Computed values

alpha-Al2O3 in R-3c, Ca on Al's site next to Mg on Al's site
functional: DFT-HSE06
remark: the host may rearrange around Ca_Al–Mg_Al(+1)
transition level above valence band (+1/0): 0.62 eV
transition level below conduction band (+1/0): 7.48 eV